Computed values

According to GGA-PBEsol, KSr7Ta2V6O24 [No. 166] has a cell volume V (hexagonal axes, 120 atoms) of 1387 Å³.
At the SevenNet-0 (machine-learned potential) level, Cr3Si-type Nb3Rh shows a unit cell volume (Z = 2) of 139.4 Å³.
According to PET-OMat-S (machine-learned potential), Cr6FePd5 [No. 71] has a unit cell volume (24 atoms) of 337.0 Å³.
According to HSE06+D3, Cs2CuCl4 [Pnma] has a conventional cell volume of 884.8 Å³ and a number of formula units Z of 4.
At the PET-OMAD-S (machine-learned potential) level, MgCdZnTe3 [R3m] shows a cell volume (hexagonal axes) of 572.8 Å³ and a number of atoms in the cell of 18.
According to GGA-PBEsol, Co2AgAl3 [No. 123] has a volume of the conventional unit cell of 76.88 Å³, a number of formula units Z of 1 and a volume per atom of 12.81 Å³.
At the r2SCAN meta-GGA level, SnPbGe4S2Te4 [Cm] shows a unit-cell volume of 665.5 Å³ and a number of formula units Z of 2.
At the DFT-LDA level, PbSb2O6-type SrSb2O6 [No. 162] shows a cell volume (Z = 1) of 129.7 Å³.
At the MS2 level, CaGa2S4 [No. 97] shows a conventional cell volume of 307.5 Å³ and a number of atoms in the cell of 14.
At the PET-MAD-S 1.6 (machine-learned potential) level, SnTe [P63/mmc] shows a volume of the unit cell of 132.2 Å³, a number of atoms in the cell of 4 and a volume per atom of 33.05 Å³.
At the r2SCAN meta-GGA level, Fr2Si4O9 [P-1] shows a unit-cell volume of 563.1 Å³ and a number of formula units Z of 2.
According to SG4, YCoIn2 [No. 63] has a cell volume V of 319.6 Å³ and a number of formula units Z of 4.
At the r2SCAN meta-GGA level, Bi4Ti9O18 [No. 2] shows a volume of the conventional unit cell of 1008 Å³ and a number of atoms in the cell of 62.
According to GGA-PBEsol, Pb2MgSbBi [No. 36] has a unit-cell volume (Z = 4) of 608.5 Å³ and a volume per atom of 30.42 Å³.
According to PET-OMat-S+D3(BJ) (machine-learned potential), Al2TeSe [No. 156] has a unit cell volume (8 atoms) of 218.7 Å³ and a volume per atom of 27.34 Å³.
According to r2SCAN+rVV10, NaBr [No. 216] has a unit cell volume (8 atoms) of 273.4 Å³.
According to r2SCAN+rVV10, Cs5BiO4 [C2/m] has a cell volume V of 1185 Å³ and a number of atoms in the cell of 40.
According to r2SCAN meta-GGA, La2Y4Sn3O2 [No. 139] has a unit-cell volume of 567.6 Å³ and a number of atoms in the cell of 22.
According to B3LYP, MgAl2O4 spinel has a cell volume of 535.4 Å³ and a number of atoms in the cell of 56.
At the r2SCAN+rVV10 level, Y5Sb4Se [Immm] shows a unit cell volume of 568.0 Å³ and a number of formula units Z of 2.
According to r2SCAN meta-GGA, Hf5Au2Zn [No. 129] has a unit cell volume of 314.9 Å³, a number of atoms in the cell of 16 and a volume per atom of 19.68 Å³.
At the r2SCAN meta-GGA level, Zr4Pt [No. 139] shows a volume of the conventional unit cell (10 atoms) of 212.6 Å³.
At the r2SCAN+U+rVV10 level, Cs2AgCrCl6 [No. 164] shows a unit-cell volume (10 atoms) of 276.9 Å³.
At the r2SCAN+rVV10 level, AcScO3 [No. 167] shows a conventional cell volume (hexagonal axes, Z = 6) of 411.9 Å³.
At the HISS level, YIn3C3 [No. 194] shows a volume of the conventional unit cell (Z = 2) of 222.7 Å³.
According to GGA-PBE, IrCuAl4 [No. 123] has a volume of the conventional unit cell (Z = 1) of 102.3 Å³.
At the r2SCAN meta-GGA level, Fr2NaGaF6 [R-3m] shows a unit cell volume (hexagonal axes, 60 atoms) of 1058 Å³.
According to GGA-PBEsol, PdIrGeSi [P4mm] has a unit cell volume (4 atoms) of 58.36 Å³ and a volume per atom of 14.59 Å³.
According to r2SCAN meta-GGA, 24R-SiC [R3m] has a unit cell volume (hexagonal axes, 48 atoms) of 495.6 Å³.
According to PET-MAD-S 1.6 (machine-learned potential), Cd2Sn2Sb3P [No. 5] has a conventional cell volume (16 atoms) of 516.3 Å³ and a volume per atom of 32.27 Å³.
According to GGA-PBEsol, ThRu2Ga2 [No. 139] has a unit cell volume (10 atoms) of 178.2 Å³ and a volume per atom of 17.82 Å³.
At the optB86b-vdW level, RaAu2I6 [No. 139] (remark: doubtful: the cell's symmetry or starting geometry may have kept it from a lower structure) shows a unit cell volume (Z = 2) of 677.1 Å³.